Computed values

At the LDA level, GeGaSbSe [P3m1] (remark: doubtful: it relaxed to a cell whose proportions differ from the given one's by over 8%) shows a unit cell volume (Z = 1) of 102.0 Å³ and a volume per atom of 25.51 Å³.